Simulation summary

NbBiSr2O6 (space group Amm2, #38); DFT-PBEsol; cell volume V 457.3 Å³; number of formula units Z 2; volume per atom 22.87 Å³